Computed values

1. Ba1 Ga1 Zn1 (P-6m2): WC (remark: without LO-TO splitting) highest-frequency Γ mode without LO–TO splitting 184 1/cm
2. Ba1 C1 O3 (Pmmn): DFT-r2SCAN density-of-states mass of conduction electrons 6.3 m0, effective density of states in the conduction band at room temperature 3.9e+20 per cm³, energy difference between the first and second conduction bands 0.00 eV, hole effective mass mp* 2.4 m0, hole DOS mass mdh 3.4 m0, 300 K effective density of valence-band states NV 1.6e+20 per cm³
3. Ba1 O3 Sn2(100) (Imma), 9.2 Å thick: DFT-HSE06 surface EA 3.03 eV
4. amorphous zirconium zinc oxide (Zn/(Zr+Zn) = 0.28): r2SCAN+rVV10 (remark: a learned potential made the glass) Cahill–Pohl κ_min at room temperature 1.0 W/m·K, Cahill-Pohl minimum thermal conductivity at high temperature 1.2 W/m·K, longitudinal acoustic (LA) sound velocity vLA 5.80 km s⁻¹, transverse acoustic velocity 2.93 km s⁻¹
5. ErHO (F-43m): r2SCAN shifted to the HSE06 gap (remark: 4f levels left out) refractive index n (λ → ∞) 2.03, high-frequency relative permittivity 4.12, refractive index at a wavelength of 589 nm 2.08, Abbe number (νd) 33, direct absorption onset at α = 1 μm⁻¹ 5.57 eV, theoretical offset of the absorption onset above the band gap 0.53 eV
6. Ir5 Mg1 Zn6 (Immm): DFT-r2SCAN imaginary part of the interband dielectric function at 3 eV 11, imaginary part of the interband dielectric function at 5 eV 6.3
7. Ag2ZnIn (I4/mmm): DFT-PBEsol (remark: without LO-TO splitting) highest-frequency Γ mode without LO–TO splitting 157 1/cm
8. MgGeO3 (C2/m): DFT-PBEsol ΔEf -2.19 eV per atom [observed: MgGeO3 (phase not stated): formation enthalpy = -1208.3 kJ/mol (298 K)]
9. Cu1 Gd1 Si1 (P6₃/mmc): DFT-r2SCAN spectral width of the indefinite-permittivity range 0.00 eV, average interband ε₂ between 800 and 2500 nm 29
10. P4₂/n Nb₃Si(100)/P-1 HfZrO₄(001) [baddeleyite (001)] interface: r2SCAN+rVV10 shortest nearest-neighbor distance across the interface 2.08 angstrom, interface dipole potential -0.323 eV
11. H10 Mg3 Rb4 (Cmce), erbium incorporated on the magnesium sublattice, at (0, 0.12, 0.84), Wyckoff 8f, μi from equilibrium with the crystal's decomposition phases: r2SCAN with HSE06 band edges defect formation enthalpy with the Fermi energy at midgap 0.99 eV
12. Mg2ZrTi (P4mm): DFT-r2SCAN optical reflectivity R at 450 nm 65 %, optical reflectivity R at 550 nm 63 %, optical reflectivity R at 633 nm 63 %, optical reflectivity R at 650 nm 63 %
13. Fe6 Ge6 Nb1 (P6/mmm): PBEsol+DMFT at 600 K with a fixed double counting, paramagnetic theoretical paramagnetic-phase band gap from dynamical mean-field theory 0.0 eV, effective mass enhancement from dynamical mean-field theory 2.88, γ_DMFT per f.u. 222.8 mJ/(mol K²), maximum root-mean-square z component of the instantaneous local moment in DMFT 2.03 μ_B, largest long-time local moment (z component, paramagnetic DMFT) 1.21 μ_B
14. ordered Ba₂Si₀.₅Ge₀.₅ (R-3m): PET-OMAD-S (machine-learned potential) volume 41.0 Å^3/atom
15. As4 Ca3 In2 (Pnnm), n-type carriers: HSE06 with spin–orbit coupling peak τ-scaled power factor σS²/τ at room temperature 7.5 ×10¹⁰ W/(m K² s), peak τ-scaled power factor σS²/τ at 600 K 18 ×10¹⁰ W/(m K² s), peak τ-scaled power factor σS²/τ at 900 K 28 ×10¹⁰ W/(m K² s)
16. Mg2 Se4 Sn1 (I-42m): BLYP+D3(BJ) Debye characteristic temperature from elastic data 215.0 K